First-principles data

compound & symmetry & functional & imaginary part of the dielectric constant due to interband transitions at 3 eV & imaginary part of the dielectric constant due to interband transitions at 5 eV \\
\hline
Ru-Cu-Ga compound Ru$_{4}$CuGa$_{5}$ & P4/mmm, #123 & r2SCAN & 13 & 8.2 \\
Ta2Nb8Rh & C2/m & r2SCAN & 18 & 17 \\